P2O3S2 [Ccc2]
functional: r2SCAN+rVV10
heat of formation: -1.34 eV atom⁻¹

CdZr2N [P63/mmc]
functional: phonons alone in PBEsol, at 300 K
electron MFP at 300 K: 7.5 nm

SnSr4NaSi2 [I4/mcm]
functional: DFT-r2SCAN
volumetric mass density: 3.40 g cm⁻³
formation energy with respect to competing phases: 20 meV per atom
energy of cohesion: 3.14 eV atom⁻¹

TiOF [Pmmn], double counting: following, kelvin: 600
functional: PBEsol+DMFT at 600 K, paramagnetic
calculated paramagnetic-phase band gap from dynamical mean-field theory: 1.9 eV
largest long-time local moment (z component, paramagnetic DMFT): 1.0 μ_B
max. local √⟨m_z²⟩ (DMFT): 1.29 μ_B